molybdenum digermanide [P6222] by r²SCAN -> absorption of a small sphere in water (400 to 700 nm) 7.1 μm²/μm³, absorption of a small sphere in water (700 to 1350 nm) 2.0 μm²/μm³
Sc2RhPdAl4 [Amm2] by r²SCAN -> absorption of a small sphere in water (400 to 700 nm) 19 μm²/μm³, absorption of a small sphere in water (700 to 1350 nm) 5.8 μm²/μm³
Hf2CrB6 [P6/mmm] by r²SCAN -> absorption of a small sphere in water (400 to 700 nm) 13 μm²/μm³, absorption of a small sphere in water (700 to 1350 nm) 6.2 μm²/μm³
CaMg4Pd2 [P42/mnm] by r²SCAN -> absorption of a small sphere in water (400 to 700 nm) 28 μm²/μm³, absorption of a small sphere in water (700 to 1350 nm) 3.1 μm²/μm³
CaNiAl [Pnma] by r²SCAN -> absorption of a small sphere in water (400 to 700 nm) 21 μm²/μm³, absorption of a small sphere in water (700 to 1350 nm) 5.5 μm²/μm³
TaNbCrMn [F-43m] by r²SCAN -> absorption of a small sphere in water (400 to 700 nm) 7.9 μm²/μm³, absorption of a small sphere in water (700 to 1350 nm) 4.8 μm²/μm³
LaMgCu2Zn2 [P-3m1] by r²SCAN -> absorption of a small sphere in water (400 to 700 nm) 21 μm²/μm³, absorption of a small sphere in water (700 to 1350 nm) 4.1 μm²/μm³
Ca2SnS [R-3m] by r2SCAN+rVV10 -> absorption of a small sphere in water (400 to 700 nm) 33 μm²/μm³, absorption of a small sphere in water (700 to 1350 nm) 8.2 μm²/μm³
HfTi3C2S2 [P3m1] by r²SCAN -> absorption of a small sphere in water (400 to 700 nm) 20 μm²/μm³, absorption of a small sphere in water (700 to 1350 nm) 6.4 μm²/μm³
LaCu2As2O4Se2 [C2/m] by r²SCAN -> absorption of a small sphere in water (400 to 700 nm) 8.3 μm²/μm³, absorption of a small sphere in water (700 to 1350 nm) 1.2 μm²/μm³
Bi3Se4 [R-3m] by r2SCAN+rVV10 -> absorption of a small sphere in water (400 to 700 nm) 6.3 μm²/μm³, absorption of a small sphere in water (700 to 1350 nm) 6.2 μm²/μm³
La2RhAuC [P4/mmm] by r²SCAN -> absorption of a small sphere in water (400 to 700 nm) 25 μm²/μm³, absorption of a small sphere in water (700 to 1350 nm) 7.1 μm²/μm³
KPdF6 [R-3m] by r²SCAN -> absorption of a small sphere in water (400 to 700 nm) 3.6 μm²/μm³, absorption of a small sphere in water (700 to 1350 nm) 6.5 μm²/μm³
YbHg2 [P6/mmm] by r²SCAN -> absorption of a small sphere in water (400 to 700 nm) 27 μm²/μm³, absorption of a small sphere in water (700 to 1350 nm) 3.7 μm²/μm³
SrScZn17 [R3m] by r²SCAN -> absorption of a small sphere in water (400 to 700 nm) 8.9 μm²/μm³, absorption of a small sphere in water (700 to 1350 nm) 4.2 μm²/μm³
ScMn3B2 [P6/mmm] by r²SCAN -> absorption of a small sphere in water (400 to 700 nm) 14 μm²/μm³, absorption of a small sphere in water (700 to 1350 nm) 6.5 μm²/μm³